Calculated properties

## Na2MgCl4 (Pbam)
r2SCAN meta-GGA results
rms displacement at 298 K (Na, a): 0.145 Å
rms displacement at 298 K (Na, b): 0.197 Å
rms displacement at 298 K (Na, c): 0.138 Å
rms displacement at 298 K (Mg, a): 0.127 Å
rms displacement at 298 K (Mg, b): 0.119 Å
rms displacement at 298 K (Mg, c): 0.118 Å

## Fe2CuGe2 (Pmma)
r2SCAN meta-GGA results
rms displacement at 298 K (Fe, a): 0.070 Å
rms displacement at 298 K (Fe, b): 0.075 Å
rms displacement at 298 K (Fe, c): 0.066 Å
rms displacement at 298 K (Cu, a): 0.077 Å
rms displacement at 298 K (Cu, b): 0.078 Å
rms displacement at 298 K (Cu, c): 0.125 Å

## BiZn2VO6 (P-1)
r2SCAN meta-GGA results
rms displacement at 298 K (V, a): 0.078 Å
rms displacement at 298 K (V, b): 0.074 Å
rms displacement at 298 K (V, c): 0.082 Å
rms displacement at 298 K (O, a): 0.103 Å
rms displacement at 298 K (O, b): 0.098 Å
rms displacement at 298 K (O, c): 0.107 Å

## YPSe2S2 (P-1)
r2SCAN+rVV10 results
rms displacement at 298 K (Y, a): 0.103 Å
rms displacement at 298 K (Y, b): 0.123 Å
rms displacement at 298 K (Y, c): 0.145 Å
rms displacement at 298 K (P, a): 0.103 Å
rms displacement at 298 K (P, b): 0.110 Å
rms displacement at 298 K (P, c): 0.131 Å

## Ta3SBr7 (Cm)
r2SCAN+rVV10 results
rms displacement at 298 K (Br, a): 0.097 Å
rms displacement at 298 K (Br, b): 0.097 Å
rms displacement at 298 K (Br, c): 0.107 Å

## InTaO4 (indium orthotantalate) (Pnc2)
r2SCAN meta-GGA results
rms displacement at 298 K (In, a): 0.061 Å
rms displacement at 298 K (In, b): 0.066 Å
rms displacement at 298 K (In, c): 0.065 Å
rms displacement at 298 K (Ta, a): 0.055 Å
rms displacement at 298 K (Ta, b): 0.056 Å
rms displacement at 298 K (Ta, c): 0.059 Å

## Gd3AlCrS7 (P1)
r2SCAN meta-GGA results
rms displacement at 298 K (Gd, a): 0.096 Å
rms displacement at 298 K (Gd, b): 0.091 Å
rms displacement at 298 K (Gd, c): 0.090 Å
rms displacement at 298 K (Al, a): 0.078 Å
rms displacement at 298 K (Al, b): 0.093 Å
rms displacement at 298 K (Al, c): 0.093 Å

## SrZnAs2O7 (P21/c)
r2SCAN meta-GGA results
rms displacement at 298 K (As, a): 0.074 Å
rms displacement at 298 K (As, b): 0.079 Å
rms displacement at 298 K (As, c): 0.077 Å
rms displacement at 298 K (O, a): 0.101 Å
rms displacement at 298 K (O, b): 0.102 Å
rms displacement at 298 K (O, c): 0.100 Å

## TlTbS2 (R-3m)
r2SCAN+rVV10 results
rms displacement at 298 K (Tl, c): 0.154 Å
rms displacement at 298 K (Tl, perpendicular to c): 0.144 Å
rms displacement at 298 K (Tb, c): 0.100 Å
rms displacement at 298 K (Tb, perpendicular to c): 0.082 Å
rms displacement at 298 K (S, c): 0.097 Å
rms displacement at 298 K (S, perpendicular to c): 0.093 Å

## ErSCl (Pmmn)
r2SCAN+rVV10 results
rms displacement at 298 K (Cl, a): 0.112 Å
rms displacement at 298 K (Cl, b): 0.174 Å
rms displacement at 298 K (Cl, c): 0.116 Å

## BaSrMgS3 (Pnma)
r2SCAN+rVV10 results
rms displacement at 298 K (Ba, a): 0.096 Å
rms displacement at 298 K (Ba, b): 0.096 Å
rms displacement at 298 K (Ba, c): 0.098 Å
rms displacement at 298 K (Sr, a): 0.100 Å
rms displacement at 298 K (Sr, b): 0.093 Å
rms displacement at 298 K (Sr, c): 0.105 Å

## Gd2S3-type scandium(III) oxide
r2SCAN meta-GGA results
rms displacement at 298 K (Sc, a): 0.070 Å
rms displacement at 298 K (Sc, b): 0.061 Å
rms displacement at 298 K (Sc, c): 0.074 Å
rms displacement at 298 K (O, a): 0.072 Å
rms displacement at 298 K (O, b): 0.072 Å
rms displacement at 298 K (O, c): 0.080 Å